Calculations on triclinic TaSe2Br2 [P-1, #2] with r2SCAN+rVV10 yield a volume of the conventional unit cell (Z = 2) of 259.6 Å³.
Calculations on CaGaAl2As [P3m1] with PW91 yield a unit cell volume of 111.3 Å³ and a number of atoms in the cell of 5.
Calculations on rhombohedral La3N2 [R-3m, #166] with r2SCAN+rVV10 yield a cell volume (hexagonal axes, Z = 3) of 341.4 Å³.
With RPBE+U, we obtain for calcite-type ZnCO3 a volume of the unit cell (hexagonal axes) of 290.4 Å³, a number of formula units Z of 6 and a volume per atom of 9.681 Å³.
With PET-OMAD-S (machine-learned potential), we obtain for PbSnS2 [R-3m] a volume of the conventional unit cell (hexagonal axes, Z = 3) of 295.7 Å³ and a volume per atom of 24.64 Å³.
With PBEsol, we obtain for hexagonal RbTlSc2Te4 [P-6m2, #187] a cell volume V of 250.4 Å³, a number of formula units Z of 1 and a volume per atom of 31.30 Å³.
Calculations on Sc2W3Si4 [Pnma] with r2SCAN yield a unit cell volume of 557.6 Å³ and a number of atoms in the cell of 36.
With r2SCAN, we obtain for tetragonal FeCo2PdN [P4/mmm, #123] a unit cell volume of 55.35 Å³, a number of atoms in the cell of 5 and a volume per atom of 11.07 Å³.
Calculations on Cd2SSe [P3m1] with PBEsol yield a unit cell volume of 420.3 Å³ and a number of formula units Z of 4.
With optB86b-vdW, we obtain for tetragonal KAcPb2Se4 [I4/mmm, #139] a conventional cell volume (16 atoms) of 491.4 Å³.
Calculations on orthorhombic Li2BeGeS4 [Pmn21, #31] with HSEsol yield a unit-cell volume of 286.6 Å³ and a number of formula units Z of 2.
With PBEsol, we obtain for rhombohedral Cd2Zn2S3Se [R3m, #160] a conventional cell volume (hexagonal axes) of 546.3 Å³ and a number of atoms in the cell of 24.